Calculated properties

PBEsol+SOC gives tetragonal Ta2Co intermetallic (space group I4/mcm, tetragonal) a resistivity ρ_a at T = 300 K of 51 μΩ-cm and an electrical resistivity along the c axis at 300 K of 53 μΩ-cm.
DFT-r2SCAN predicts that orthorhombic yttrium aluminum tin silicide (Y2Al2SnSi) (space group Amm2, orthorhombic) has a maximum ρλ over the transport axes of 33.2 ×10⁻¹⁶ Ω m².
DFT-r2SCAN predicts that tetragonal CaIn2Ga intermetallic (space group P4/mmm, tetragonal) has a theoretical band gap of 0.00 eV.
r2SCAN+SOC gives free carriers (electrons) in tetragonal Cd2STe (space group P-4m2, tetragonal) a Seebeck coefficient at 600 K and a carrier concentration of 1e+18 cm⁻³ of -315 μV/K, a Seebeck coefficient at 600 K and a carrier concentration of 1e+19 cm⁻³ of -142 μV/K and a Seebeck coefficient at 600 K and a carrier concentration of 1e+20 cm⁻³ of -48 μV/K.
DFT-r2SCAN gives cubic MoFeRuZn intermetallic (space group F-43m, cubic) (remark: metallic, and in good metals electrons carry most of the heat) a B/G ratio of 3.27, a compressional wave velocity of 5.42 km/s, a S-wave velocity V_S of 2.52 km/s, an average sound velocity of 2.84 km/s, a θ_D of 354 K and a glass limit of κ_lat of 1.0 W/m·K.
DFT-r2SCAN gives orthorhombic N6Np3P (space group Cmc21, orthorhombic) a density of states effective mass for electrons of 2.5 m_0, a N_C (300 K) of 9.8e+19 cm^-3, a gap to the next-higher conduction band in the same spin channel of 0.00 eV, an energy of the opposite-spin conduction band minimum above the CBM of 1.15 eV, an effective mass of a hole (m*_h) of 6.1 m_0 and a valence band DOS mass of 3.9 m_0.
DFT-HSE06 gives K3HgZn2F9 (space group P-3m1) a theoretical band gap of 4.23 eV.
DFT-r2SCAN gives a (010)-oriented surface of α-Mg2O7P2 (space group P21/c, monoclinic) (Mg-terminated, with Mg and 2 O beneath) a surface relaxation Δz of the outer Mg atoms (relative to the slab center, outward positive) of -0.31 Å.
r2SCAN with HSE06 band edges predicts that a-Al2O3 with a Rh3Cr overlayer (remark: a learned potential made the glass; doubtful) has a hole injection barrier of 3.668 eV.
r2SCAN+D3(BJ) gives a neutral vacancy on the S sublattice (site 6 of 7) in trigonal Mo3S7TeZr (space group P3m1, trigonal) (36-site supercell) a mean outward relaxation of the nearest neighbours around the defect of 0.048 Å and a largest atomic shift in the host crystal of 0.155 Å.
DFT-r2SCAN gives Sc4RuAl3 (space group P4/mmm) a calculated density of 4.06 g/cc, an energy relative to the most stable decomposition products of 2 meV per atom, a cohesive energy per atom of 4.71 eV atom⁻¹ and a density of states at the Fermi energy of 0.33 per eV per atom.
DFT-r2SCAN predicts that Zr4Mo2In3C3 (space group C2/c) has a formation enthalpy of -0.60 eV atom⁻¹.
DFT-HSE06 predicts that Ge vacancy in ilmenite-type ZnGeO3 (space group R-3) has a (4-/3-) CTL above the VBM of 2.74 eV and a (4-/3-) CTL below the CBM of 1.68 eV.
DFT-r2SCAN gives FeNiPd (space group I4mm) a d ln μ/d ln V of the magnetic moment μ of 0.48 and a bulk modulus under hydrostatic loading of 186 GPa.
DFT-r2SCAN gives monoclinic silver magnesium fluoride (Ag3MgF7) (space group C2/m, monoclinic) an energy above the convex hull of 74 meV per atom, a cohesive energy per atom of 3.41 eV atom⁻¹ and a calculated density of 5.44 g/cc.
r2SCAN+rVV10 gives monoclinic sodium barium protactinium sulfide (Na3Ba2PaS6) (space group C2/m, monoclinic) an average volume per atom of 26.6 A^3/atom.